Simulation summary

When AlNiRuMo [F-43m] (at the lattice parameters of TiRuNiAl) is calculated with PET-OMat-S (machine-learned potential), the lowest zone-center optical phonon frequency (negative if imaginary) is 118.8 cm^-1.
We ran r2SCAN+rVV10 with HSE06 band edges on Mg vacancy in MgCdTe2 [Pmc21] (remark: further charges may be stable) and found that its (0/+2) defect level above the top of the valence band is 0.36 eV, its (0/+2) defect level below the bottom of the conduction band is 2.06 eV, its (-2/-1) defect level above the top of the valence band is 1.14 eV and its (-2/-1) defect level below the bottom of the conduction band is 1.28 eV.
When Zn2AuLa [Amm2] is calculated with DFT (r2SCAN), the distance between nearest zinc atoms is 2.57 Å, the minimum gold–zinc bond distance d_min is 2.75 Å and the minimum lanthanum–zinc bond distance d_min is 3.05 Å.
We ran r2SCAN+rVV10 on Al7GaP8 [F-43m] and found that its bulk modulus K is 92 GPa.
When Hf2MnIr [P4/mmm] is calculated with DFT (r2SCAN), the absorption cross section per unit volume of a small sphere in water from 400 to 700 nm is 9.2 μm²/μm³ and the absorption cross section per unit volume of a small sphere in water from 700 to 1350 nm is 4.8 μm²/μm³.
We ran DFT-PBEsol on Cs2CuPbF6 [Fm-3m] and found that its magnetic moment per atom is 0.10 μB per atom.
We ran r2SCAN+rVV10 on C10H15N5O6PbS2 [P-1] and found that its n(Pb 6s) per atom summed over filled states is 1.9, its normalized first moment of the occupied Pb 6s projected density of states about the VBM is -6.51 eV, its n(Pb 6p) per atom summed over filled states is 1.1, its normalized first moment of the occupied Pb 6p projected density of states about the VBM is -3.72 eV, its n(C 2p) per atom summed over filled states is 2.4 and its normalized first moment of the occupied C 2p projected density of states about the VBM is -6.37 eV.
When InPd2Ca2 [C2/c] is calculated with r2SCAN, Reuss's bound at 300 K, the Reuss bulk modulus KR at 300 K (r2SCAN) is 59.5 GPa.
When C8H10O5 [P21] is calculated with r2SCAN+rVV10, the electron effective mass for density of states calculations is 6.6 m0, the conduction-band effective DOS at 300 K is 4.3e+20 per cm³, the energy offset of the second conduction band from the first is 0.26 eV, the hole eff. mass is 11 m0, the valence-band density-of-states effective mass is 9.5 m0 and the effective density of states at the valence band edge at 300 K is 7.3e+20 per cm³.
We ran HSE06+SOC on conduction-band electrons in TiZr3S8 [R-3m] and found that its thermopower S with 1e+18 carriers/cm³ at 600 K is -612 μV K⁻¹, its thermopower S with 1e+19 carriers/cm³ at 600 K is -417 μV K⁻¹, its thermopower S with 1e+20 carriers/cm³ at 600 K is -242 μV K⁻¹ and its thermopower S with 1e+21 carriers/cm³ at 600 K is -104 μV K⁻¹.
We ran DFT (r2SCAN) on Sn2AuPtSr [P4/nmm] and found that its n(Sn 5p) per atom summed over filled states is 3.0 and its EF-referenced center of mass of the occupied Sn 5p partial DOS is -3.11 eV.
We ran DFT (r2SCAN) on Zn2LiAu3 [P4/mmm] and found that its crystal density is 13.18 g/cc, its average nearest-neighbor distance is 2.701 Å and its mean Li–neighbor distance (12 nearest neighbors) is 2.824 Å.
When P on Sc's site in amorphous Sc2O3 (mean over sites) is calculated with hybrid DFT (HSE06) (remark: this method missed its lab check; a learned potential made the glass), the vertical CTL (-1 → 0) vs. VBM is 2.17 eV and the vertical charge transition level below the CBM, charge -1 to 0 is 3.29 eV.
When electrons in NbV3O10 [P-4m2] is calculated with HSE06+SOC, the thermopower S with 1e+18 carriers/cm³ at 600 K is -708 μV K⁻¹, the thermopower S with 1e+19 carriers/cm³ at 600 K is -510 μV K⁻¹, the thermopower S with 1e+20 carriers/cm³ at 600 K is -311 μV K⁻¹ and the thermopower S with 1e+21 carriers/cm³ at 600 K is -117 μV K⁻¹.
We ran DFT (r2SCAN) on Al2Ga5Mg4 [P2/m] and found that its shear modulus G is 21.0 GPa, its E-modulus is 56.4 GPa, its Poisson's coefficient ν is 0.34, its crystal density is 4.13 g/cc, its bulk modulus under hydrostatic loading is 58.8 GPa and its elastic anisotropy (universal index) is 0.08.
We ran DFT (r2SCAN) on NbInO4 [Cmcm] and found that its distance to the convex hull is 137 meV atom⁻¹, its atomization energy per atom is 5.74 eV per atom and its crystal density is 5.09 g/cc.